First-principles data

Zn$_2$PtO$_4$ (Imma) by the Bethe-Salpeter equation (on r2SCAN's bands) -> BSE-calculated electron–hole binding energy of the lowest-lying spin-singlet exciton 0.335 eV, energy spacing from the lowest singlet exciton (S$_1$) to the first nondark one 286 meV
Ba$_2$BiNbO$_6$ (R-3), gap: HSE06 by the Bethe-Salpeter equation (on r2SCAN's bands) -> BSE-calculated electron–hole binding energy of the lowest-lying spin-singlet exciton 0.166 eV, energy of the first bright exciton relative to the lowest singlet exciton 0.000 meV, energy spacing from the lowest singlet exciton (S$_1$) to the first nondark one 0.000 meV, total oscillator strength of the lowest bright exciton 0.31 per nm³, f$_{osc}$ (first bright exciton, optimal polarization) 0.9 per nm³
NdSiS3 (P21/c) by the Bethe-Salpeter equation (on r2SCAN's bands) -> BSE-calculated electron–hole binding energy of the lowest-lying spin-singlet exciton 0.339 eV, energy of the lowest singlet exciton relative to the lowest triplet 76.3 meV, energy spacing from the lowest singlet exciton (S$_1$) to the first nondark one 0.000 meV